Formula	Space group	Functional	Result
cesium aluminum bromide Cs₂AlBr₅	P4/mmm	SCAN	unit cell volume 306.0 Å³; number of formula units Z 1
potassium zinc antimonide K₂Zn₃Sb₃	P6₃/mcm	r2SCAN+rVV10	unit cell volume 548.6 Å³; number of formula units Z 2; volume per atom 34.29 Å³
intermetallic TaWAl₄	P4/mmm	PET-MAD-S 1.6 (machine-learned potential)	unit cell volume 92.80 Å³; number of atoms in the cell 6
TiWC	Cm	DFT (r2SCAN)	unit cell volume (18 atoms) 225.3 Å³
SiGeO₄	Pmn2₁	MACE-MPA-0+D3(BJ) (machine-learned potential)	unit cell volume 104.8 Å³; number of atoms in the cell 12
MoSiC2	P-4m2	DFT (PBE)	unit cell volume (Z = 1) 47.47 Å³; volume per atom 11.87 Å³
ZnO2	Pa-3	DFT (r2SCAN)	unit cell volume 115.7 Å³; number of atoms in the cell 12
tantalum vanadium nitride TaVN	P3m1	AM05	unit cell volume 35.39 Å³; number of formula units Z 1; volume per atom 11.80 Å³
VO(AsO₄)	P2₁/c	DFT (r2SCAN)	unit cell volume 340.5 Å³; number of formula units Z 4
gallium antimonide GaSb	-	PBE0	unit cell volume 230.2 Å³; number of formula units Z 4
omega-phase Ti	-	DFT (PBE)	unit cell volume 51.47 Å³; number of atoms in the cell 3; volume per atom 17.16 Å³
potassium lutetium niobium oxide K₃LuNb₂O₈	P3̄m1	DFT (r2SCAN)	unit cell volume 239.5 Å³; number of atoms in the cell 14; volume per atom 17.11 Å³
CeMnSi	P4/nmm	DFT (r2SCAN)	unit cell volume 110.8 Å³; number of atoms in the cell 6
intermetallic MnPtCoSn	F4̄3m	MACE-MPA-0 (machine-learned potential)	unit cell volume (Z = 4) 244.4 Å³; volume per atom 15.28 Å³
NiRuAl2	P4/mmm	PET-OMat-S (machine-learned potential)	unit cell volume (4 atoms) 51.12 Å³
intermetallic EuZn₅	P6/mmm	r2SCAN+rVV10	unit cell volume 103.1 Å³; number of formula units Z 1
Cu₂GeS₃	Imm2	DFT (r2SCAN)	unit cell volume (12 atoms) 219.6 Å³
Hf2V2Pd4Si7	I4/mmm	DFT (PBE)	unit cell volume (Z = 4) 906.6 Å³
K₂PbSSe	P2₁/m	hybrid DFT (HSE06)	unit cell volume 370.3 Å³; number of atoms in the cell 10
intermetallic TaCuAl₁₀	R3̄	rSCAN	unit cell volume (hexagonal axes) 565.2 Å³; number of atoms in the cell 36; volume per atom 15.70 Å³
Ga₂Al₄Sb₃As₃	Pmm2	DFT (LDA)	unit cell volume 304.3 Å³; number of formula units Z 1; volume per atom 25.36 Å³
lithium lutetium bismuth telluride Li₂LuBiTe₄	P2/m	BEEF-vdW	unit cell volume 236.8 Å³; number of atoms in the cell 8
intermetallic Ag₂In	P6₃/mmc	DFT (PBE)	unit cell volume (6 atoms) 118.1 Å³
intermetallic TiVMoPt	F4̄3m	SCAN	unit cell volume 232.5 Å³; number of formula units Z 4; volume per atom 14.53 Å³
intermetallic CdCu₆In	P6̄m2	hybrid DFT (HSE06)	unit cell volume 113.5 Å³; number of atoms in the cell 8; volume per atom 14.19 Å³
InSe	I4/mcm	r2SCAN+rVV10	unit cell volume (16 atoms) 437.4 Å³
CuBSSe	Cc	DFT (PBEsol)	unit cell volume (Z = 4) 242.0 Å³
tin selenide Sn₂Se₃	C2/m	DFT (LDA)	unit cell volume 244.7 Å³; number of formula units Z 2; volume per atom 24.47 Å³
intermetallic Nb₆FeAl	Pm3̄	r2SCAN+rVV10	unit cell volume 134.7 Å³; number of atoms in the cell 8; volume per atom 16.84 Å³
Pb2BeO3	R32	DFT (r2SCAN)	unit cell volume (hexagonal axes, Z = 3) 367.6 Å³
cesium rubidium potassium iodide Cs₂RbKI₄	Cmmm	DFT (r2SCAN)	unit cell volume (16 atoms) 863.5 Å³
PdB2SiO6	R-3	PET-OMat-S (machine-learned potential)	unit cell volume (hexagonal axes, 30 atoms) 273.0 Å³